Simulation summary

| compound | symmetry | theory | result |
|---|---|---|---|
| Pt5Al | Cmmm | r2SCAN | mean atoms-in-molecules (AIM) basin volume for Pt 17.0 Å^3; mean atoms-in-molecules (AIM) basin volume for Al 4.8 Å^3 |
| RuY5Si2 | Pbam | r2SCAN | mean atoms-in-molecules (AIM) basin volume for Y 17.7 Å^3; mean atoms-in-molecules (AIM) basin volume for Ru 36.9 Å^3; mean atoms-in-molecules (AIM) basin volume for Si 35.8 Å^3 |
| AuPd4Te8 | R-3m | r2SCAN+rVV10 | mean atoms-in-molecules (AIM) basin volume for Pd 17.9 Å^3; mean atoms-in-molecules (AIM) basin volume for Au 22.2 Å^3; mean atoms-in-molecules (AIM) basin volume for Te 31.4 Å^3 |
| NiSO4·H2O | C2/c | r2SCAN+U | mean atoms-in-molecules (AIM) basin volume for Ni 8.8 Å^3; mean atoms-in-molecules (AIM) basin volume for H 1.5 Å^3; mean atoms-in-molecules (AIM) basin volume for S 3.4 Å^3; mean atoms-in-molecules (AIM) basin volume for O 14.1 Å^3 |
| PuNp3Na4S8 | R-3m | r2SCAN | mean atoms-in-molecules (AIM) basin volume for Na 9.6 Å^3; mean atoms-in-molecules (AIM) basin volume for Np 20.9 Å^3; mean atoms-in-molecules (AIM) basin volume for Pu 20.7 Å^3; mean atoms-in-molecules (AIM) basin volume for S 32.8 Å^3 |
| Mg14NiMnO16 | P4/mmm | r2SCAN+U | mean atoms-in-molecules (AIM) basin volume for Mg 4.5 Å^3; mean atoms-in-molecules (AIM) basin volume for Ni 8.7 Å^3; mean atoms-in-molecules (AIM) basin volume for Mn 8.9 Å^3; mean atoms-in-molecules (AIM) basin volume for O 13.8 Å^3 |
| LaNi2PN | Cmcm | r2SCAN | mean atoms-in-molecules (AIM) basin volume for La 17.9 Å^3; mean atoms-in-molecules (AIM) basin volume for Ni 11.3 Å^3; mean atoms-in-molecules (AIM) basin volume for P 16.3 Å^3; mean atoms-in-molecules (AIM) basin volume for N 11.9 Å^3 |
| AgCeAsO | P4/nmm | r2SCAN | mean atoms-in-molecules (AIM) basin volume for Ce 17.6 Å^3; mean atoms-in-molecules (AIM) basin volume for Ag 18.0 Å^3; mean atoms-in-molecules (AIM) basin volume for As 23.9 Å^3; mean atoms-in-molecules (AIM) basin volume for O 11.7 Å^3 |
| CoFeSb4 | P2/m | r2SCAN | mean atoms-in-molecules (AIM) basin volume for Fe 13.0 Å^3; mean atoms-in-molecules (AIM) basin volume for Co 13.5 Å^3; mean atoms-in-molecules (AIM) basin volume for Sb 23.9 Å^3 |
| ZnRu | P4/nmm | r2SCAN | mean atoms-in-molecules (AIM) basin volume for Ru 14.8 Å^3; mean atoms-in-molecules (AIM) basin volume for Zn 12.2 Å^3 |
| RhMoNb2 | P4/mmm | r2SCAN | mean atoms-in-molecules (AIM) basin volume for Nb 14.3 Å^3; mean atoms-in-molecules (AIM) basin volume for Mo 17.5 Å^3; mean atoms-in-molecules (AIM) basin volume for Rh 19.2 Å^3 |
| Ni3Fe3P2 | C2 | r2SCAN | mean atoms-in-molecules (AIM) basin volume for Fe 10.4 Å^3; mean atoms-in-molecules (AIM) basin volume for Ni 10.5 Å^3; mean atoms-in-molecules (AIM) basin volume for P 13.2 Å^3 |